Simulation summary

| compound | space group | functional | colour CIELAB (L*) | colour CIELAB (a*) | colour CIELAB (b*) | colour CIELAB (C*) |
|---|---|---|---|---|---|---|
| Y3Ru2Ga | P4/mmm | r2SCAN | 73 | 5 | 1 | 5 |
| AgGa3Al2 | C2/m | r2SCAN | 94 | 0.00 | 0.00 | 0.00 |